First-principles data

Crystal & Symmetry & Theory & Result \\
\hline
ZrBiSe & Immm & MACE-MPA-0 (machine-learned potential) & cell volume V 300.6 Å³; number of atoms in the cell 12 \\
HfSiO$_{4}$ & R$\bar{3}$m & PBEsol & volume of the conventional unit cell (hexagonal axes) 166.5 Å³; number of atoms in the cell 18 \\
BiBa$_{2}$ & I4/mmm & PET-MAD-S 1.6 (machine-learned potential) & unit cell volume (12 atoms) 535.3 Å³; volume per atom 44.61 Å³ \\
Ga$_{4}$Ta$_{3}$ & Immm & PET-OMAD-S (machine-learned potential) & volume of the unit cell (Z = 2) 222.2 Å³; volume per atom 15.87 Å³ \\
Hg$_{2}$MgTe$_{3}$ & Cc & r²SCANh & unit cell volume 830.4 Å³; number of formula units Z 4 \\
Sc$_{2}$SbSe & P4/mmm & r2SCAN & volume of the conventional unit cell (4 atoms) 92.28 Å³ \\
LiNa$_{2}$OCl & P4/mmm & PBEsol & unit cell volume 78.13 Å³; number of formula units Z 1 \\
SnCSiO6 & P2 & PBE & unit cell volume (9 atoms) 120.2 Å³ \\
BeRaSiO$_{4}$ & Cm & r2SCAN & unit-cell volume 200.8 Å³; number of formula units Z 2 \\
Fe2P & P-62m & PBE & unit cell volume 100.0 Å³; number of formula units Z 3 \\
A15 AlNb$_{3}$ & Pm$\bar{3}$n & r2SCAN & unit cell volume 139.4 Å³; number of atoms in the cell 8 \\
In$_{2}$Cu$_{3}$Zr$_{2}$ & R$\bar{3}$m & PBEsol & volume of the unit cell (hexagonal axes, 21 atoms) 378.8 Å³ \\
Ba2CeWS6 & P4/mmm & PET-OMat-S (machine-learned potential) & volume of the unit cell (10 atoms) 261.3 Å³; volume per atom 26.13 Å³ \\
Sn$_{2}$AuNi & P$\bar{3}$m1 & r2SCAN & volume of the conventional unit cell 78.12 Å³; number of atoms in the cell 4 \\
PbCuHf & P6$_{3}$/mmc & r²SCAN+rVV10 & conventional cell volume (Z = 2) 112.7 Å³; volume per atom 18.79 Å³ \\
BiCu$_{2}$LaO$_{2}$S$_{2}$ & Cmm2 & SevenNet-0 (machine-learned potential) & unit cell volume 801.1 Å³; number of formula units Z 6 \\